First-principles data

BaMgO2 (Cmcm), oxygen self-interstitial; HSE06 (remark: further charges may be stable); transition level above valence band (0/-1): 2.95 eV; transition level below conduction band (0/-1): 1.74 eV; transition level above valence band (-1/-2): 3.24 eV; transition level below conduction band (-1/-2): 1.45 eV
MnVSn2Se8 (P-1); HSE06 (remark: not the ground state); net moment: 0.35 μB/atom
Zr2PdCu (P4/mmm); r2SCAN; lowest optical phonon at the zone centre (negative if imaginary): 68.18 cm⁻¹
KOsF6 (R-3); the spin-polarised Bethe-Salpeter equation (on G0W0's levels from HSE06); energy of the lowest d-d exciton by the Bethe-Salpeter equation: 4.32 eV